Y₂RhPtAl₄ (Amm2)
functional: r2SCAN meta-GGA
states at the Fermi level: 0.56 per eV per atom

ScCu₄Au (F-43m)
functional: r2SCAN meta-GGA
states at the Fermi level: 0.54 per eV per atom

K₄Ce₃InS₈ (R-3m)
functional: r2SCAN+rVV10
states at the Fermi level: 0.31 per eV per atom

In₃Sn (P4/mmm)
functional: r2SCAN meta-GGA
states at the Fermi level: 0.47 per eV per atom